Calculated properties

1. AlGaPSb (No. 25): PET-MAD-S 1.6 (machine-learned potential) unit cell volume 98.03 Å³, number of atoms in the cell 4
2. Al3Li2Ni3Sc3Zn (No. 44): r²SCAN unit cell volume 348.4 Å³, number of formula units Z 2
3. BaMn3V4O12 (P1): PBE+U unit cell volume (20 atoms) 221.6 Å³, volume per atom 11.08 Å³
4. SiTiZr (No. 129): r²SCAN unit cell volume (6 atoms) 105.7 Å³
5. Pb4S3SnTe2 (No. 12): MACE-MPA-0 (machine-learned potential) unit cell volume (20 atoms) 599.5 Å³
6. B20 manganese monosilicide (No. 198): SevenNet-0 (machine-learned potential) unit cell volume 92.69 Å³, number of atoms in the cell 8
7. Ge2HfO6Si (No. 123): GGA-PBE unit cell volume (10 atoms) 118.0 Å³
8. Al2P2Sr (No. 194): r²SCAN unit cell volume (10 atoms) 227.7 Å³
9. Ru2GeSi (P21): PET-OMAD-S (machine-learned potential) unit cell volume (8 atoms) 107.7 Å³
10. Ag4CaPd4Sr3 (No. 25): GGA-PBEsol unit cell volume 247.6 Å³, number of atoms in the cell 12
11. Mo2O3 (R-3c): r2SCAN+SOC unit cell volume (hexagonal axes, 30 atoms) 313.7 Å³
12. CuGe2IrLa (No. 119): r²SCAN unit cell volume 186.0 Å³, number of atoms in the cell 10
13. In4Mg3Y2 (No. 64): r²SCAN unit cell volume (36 atoms) 883.1 Å³, volume per atom 24.53 Å³
14. C2PtS2Sr5 (No. 63): r²SCAN unit cell volume 1103 Å³, number of formula units Z 4, volume per atom 27.58 Å³
15. Cr2MnO6 (No. 162): r2SCAN+U unit cell volume (9 atoms) 83.61 Å³
16. CaIn2 (No. 194): PET-OMat-S (machine-learned potential) unit cell volume (6 atoms) 166.9 Å³, volume per atom 27.82 Å³
17. Mn3MoSi4Sm2 (No. 115): r²SCAN unit cell volume 175.6 Å³, number of formula units Z 1
18. BaBr6Li2Sr (No. 123): GGA-PBEsol unit cell volume 259.9 Å³, number of atoms in the cell 10, volume per atom 25.99 Å³
19. BaPTc (No. 129): GGA-PBEsol unit cell volume (Z = 2) 160.1 Å³
20. PbSnSSe (Cm): r2SCAN+rVV10 unit cell volume 427.7 Å³, number of formula units Z 4
21. Ag2Ba2F2SeTe (No. 99): r²SCAN unit cell volume (8 atoms) 190.4 Å³
22. Ca4SeSF4 (Cmmm): BEEF-vdW unit cell volume 359.5 Å³, number of atoms in the cell 20, volume per atom 17.97 Å³
23. AgF6NO2 (No. 148): r2SCAN+rVV10 unit cell volume (hexagonal axes, 30 atoms) 380.4 Å³
24. Ge3Si13 (No. 1): r²SCAN unit cell volume 658.9 Å³, number of formula units Z 2, volume per atom 20.59 Å³
25. tetragonal zirconium dioxide: MACE-MPA-0 (machine-learned potential) unit cell volume (Z = 2) 70.57 Å³
26. RbSc2Se4Tl (No. 187): r²SCAN unit cell volume (8 atoms) 215.1 Å³, volume per atom 26.88 Å³
27. Zr2TiS6 (P-3m1): GGA-PBE unit cell volume 167.1 Å³, number of formula units Z 1
28. La4S3Sn (No. 139): GGA-PBEsol unit cell volume (16 atoms) 431.5 Å³
29. CaGaO (No. 129): SevenNet-l3i5 (machine-learned potential) unit cell volume 97.04 Å³, number of atoms in the cell 6
30. Al6Co3Ir3Ta4 (No. 42): PET-OMat-S (machine-learned potential) unit cell volume 937.6 Å³, number of formula units Z 4, volume per atom 14.65 Å³
31. CuNiZr4 (No. 124): PET-OMat-S (machine-learned potential) unit cell volume 225.6 Å³, number of formula units Z 2
32. CaSb2V (No. 160): GGA-PBEsol (remark: doubtful: it relaxed to a cell whose proportions differ from the given one's by over 8%) unit cell volume (hexagonal axes, 12 atoms) 299.2 Å³